Computed values

We ran r2SCAN meta-GGA on Y6Co2Ge (Immm) and found that its distance to the convex hull is 61 meV atom⁻¹, its cohesive energy per atom is 4.49 eV/atom, its DOS at EF is 0.68 per eV per atom, its band-structure Sommerfeld coefficient γ_band is 14.49 mJ/(mol K²) and its crystal density is 5.42 g cm⁻³.

When V3W5 (P4/mmm) is calculated with r2SCAN meta-GGA, the distance to the convex hull is 2 meV atom⁻¹, the cohesive energy per atom is 6.82 eV/atom, the DOS at EF is 0.47 per eV per atom, the band-structure Sommerfeld coefficient γ_band is 8.96 mJ/(mol K²), the crystal density is 15.03 g cm⁻³ and the formation energy E_f calculated with spin–orbit coupling (SOC) is -0.081 eV/atom.

When YMnSn2 (Pbam) is calculated with r2SCAN meta-GGA, the distance to the convex hull is 0.0 meV atom⁻¹, the cohesive energy per atom is 3.96 eV/atom, the DOS at EF is 0.47 per eV per atom, the band-structure Sommerfeld coefficient γ_band is 4.44 mJ/(mol K²), the crystal density is 6.83 g cm⁻³ and the formation energy E_f calculated with spin–orbit coupling (SOC) is -0.498 eV/atom.

We ran r2SCAN meta-GGA on Ba2ZnTeO6 (Fm-3m) and found that its heat capacity at 50 K and constant volume is 42 J/(mol K), its heat capacity at 100 K and constant volume is 102 J/(mol K), its heat capacity at 200 K and constant volume is 171 J/(mol K), its heat capacity at 298 K and constant volume is 204 J/(mol K), its heat capacity at 600 K and constant volume is 236 J/(mol K) and its heat capacity at 1000 K and constant volume is 244 J/(mol K).

When amorphous 78ZnO·22Ga2O3 is calculated with r2SCAN+rVV10 (remark: a learned potential made the glass), the S_vib at T = 300 K is 2.66 k_B per atom and the E_ZPE is 62.8 meV atom⁻¹.

We ran r2SCAN meta-GGA on CuSn:Ag (4 Ag_Cu per 10 Cu sites) and found that its volumetric change from elements to compound is -1.28 %, its ΔfH is -0.00901 eV/atom and its formation energy relative to competing phases is 0.026 eV/atom.

We ran r2SCAN+rVV10 on Ba6S5F (C2/m) and found that its distance to the convex hull is 53 meV atom⁻¹, its cohesive energy per atom is 4.98 eV/atom, its DOS at EF is 0.23 per eV per atom, its band-structure Sommerfeld coefficient γ_band is 6.4 mJ/(mol K²) and its crystal density is 4.51 g cm⁻³.

When Co2N (Pnnm) is calculated with PBEsol+DMFT, the linear specific heat coefficient γ is 14.751 mJ/(mol K²).

When CdPt3O6 (Cmmm) is calculated with r2SCAN meta-GGA, the heat capacity at 50 K and constant volume is 31 J/(mol K), the heat capacity at 100 K and constant volume is 75 J/(mol K), the heat capacity at 200 K and constant volume is 141 J/(mol K), the heat capacity at 298 K and constant volume is 183 J/(mol K), the heat capacity at 600 K and constant volume is 229 J/(mol K) and the heat capacity at 1000 K and constant volume is 241 J/(mol K).

When Ca2CoIrN2 (Pmmm) is calculated with r2SCAN meta-GGA, the distance to the convex hull is 1 meV atom⁻¹, the cohesive energy per atom is 5.00 eV/atom, the DOS at EF is 0.21 per eV per atom, the band-structure Sommerfeld coefficient γ_band is 2.88 mJ/(mol K²), the crystal density is 6.32 g cm⁻³ and the formation energy E_f calculated with spin–orbit coupling (SOC) is -0.727 eV/atom.

When FeB (P-6m2) is calculated with PBEsol+DMFT, the linear specific heat coefficient γ is 2.662 mJ/(mol K²). Experiment gives FeB (Pnma) a Sommerfeld coefficient of 10.33 mJ/(mol K²).

We ran r2SCAN meta-GGA on Zr3Ti2Au3 (P63/mcm) and found that its distance to the convex hull is 12 meV atom⁻¹, its cohesive energy per atom is 5.07 eV/atom, its DOS at EF is 0.69 per eV per atom, its band-structure Sommerfeld coefficient γ_band is 12.96 mJ/(mol K²), its crystal density is 10.35 g cm⁻³ and its formation energy E_f calculated with spin–orbit coupling (SOC) is -0.530 eV/atom.

When Ta5Ru (010) (Cmmm) (6.8 Å film) is calculated with PBEsol+DMFT, the linear specific heat coefficient γ is 17.508 mJ/(mol K²).

We ran PBEsol+DMFT on Pd3PtNi6 (Pm) (Pm order with 54% unlike pairs) and found that its linear specific heat coefficient γ is 186.9 mJ/(mol K²).

We ran PBEsol+DMFT on MoVTe4 (P-3m1) (+2% biaxial strain in the (0001) plane, other dimensions held) and found that its linear specific heat coefficient γ is 21.834 mJ/(mol K²).

We ran r2SCAN+U on Ba2La2Mn4O11 (Cmmm) and found that its vib. entropy (50 K) is 28 J/(mol K), its vib. entropy (100 K) is 110 J/(mol K), its vib. entropy (200 K) is 285 J/(mol K), its vib. entropy (298 K) is 429 J/(mol K), its vib. entropy (600 K) is 726 J/(mol K) and its vib. entropy (1000 K) is 960 J/(mol K).

When FeSb alloyed with Zn at 5 of 10 Fe positions and In at 3 of 10 Sb positions is calculated with r2SCAN meta-GGA, the volumetric change from elements to compound is -4.85 %, the ΔfH is 0.0890 eV/atom and the formation energy relative to competing phases is 0.20 eV/atom.

We ran r2SCAN meta-GGA on MnPt15In4 (P4/mmm) and found that its distance to the convex hull is 4 meV atom⁻¹, its cohesive energy per atom is 5.35 eV/atom, its DOS at EF is 0.85 per eV per atom, its band-structure Sommerfeld coefficient γ_band is 40.0 mJ/(mol K²), its crystal density is 17.93 g cm⁻³ and its formation energy E_f calculated with spin–orbit coupling (SOC) is -0.412 eV/atom.

When Ni2Co3In3 (P-62m) is calculated with PBEsol+DMFT, the linear specific heat coefficient γ is 160.48 mJ/(mol K²).

We ran r2SCAN meta-GGA on Mg6AuZn5 (P2/m) and found that its distance to the convex hull is 79 meV atom⁻¹, its cohesive energy per atom is 1.92 eV/atom, its DOS at EF is 0.27 per eV per atom, its band-structure Sommerfeld coefficient γ_band is 7.8 mJ/(mol K²), its crystal density is 5.35 g cm⁻³ and its formation energy E_f calculated with spin–orbit coupling (SOC) is -0.172 eV/atom.

We ran PBEsol+DMFT on TiV3SSe7 (Pm) and found that its linear specific heat coefficient γ is 61.32 mJ/(mol K²).

When lambda-MoFe2 is calculated with r2SCAN meta-GGA, the distance to the convex hull is 141 meV atom⁻¹, the cohesive energy per atom is 4.85 eV/atom, the DOS at EF is 0.70 per eV per atom, the band-structure Sommerfeld coefficient γ_band is 4.92 mJ/(mol K²) and the crystal density is 8.81 g cm⁻³.

We ran r2SCAN, harmonic on ScZrPd6 (Fm-3m) and found that its upper-to-lower edge frequency ratio of the lowest phonon band gap (r2SCAN, 1 if no gap) is 1, its E_ZPE (r2SCAN) is 27.3 meV atom⁻¹ and its r2SCAN vibrational entropy at 298 K is 281.6 J/(mol K).

We ran r2SCAN meta-GGA on BaCu2Sb2 (P4/nmm) and found that its distance to the convex hull is 0.0 meV atom⁻¹, its cohesive energy per atom is 3.53 eV/atom, its DOS at EF is 0.32 per eV per atom, its band-structure Sommerfeld coefficient γ_band is 3.75 mJ/(mol K²), its crystal density is 7.14 g cm⁻³ and its formation energy E_f calculated with spin–orbit coupling (SOC) is -0.546 eV/atom.